Calculated properties

Q: What does EAM (force field) give for Ta₂CoCu [I4/mmm, no. 139]?
A: The volume of the unit cell is 222.8 Å³, the number of formula units Z is 4 and the volume per atom is 13.92 Å³.

Task: estimate the rVV10 result for TiSSe [Pmn2₁, no. 31].
Answer: volume of the unit cell (Z = 4) 257.4 Å³

Q: What does HSEsol give for BaTiS₃ [P6₃mc, no. 186]?
A: The volume of the unit cell (Z = 2) is 223.6 Å³ and the volume per atom is 22.36 Å³.

Q: What does EAM (force field) give for PdAu [Cm, no. 8]?
A: The volume of the unit cell is 253.8 Å³ and the number of atoms in the cell is 16.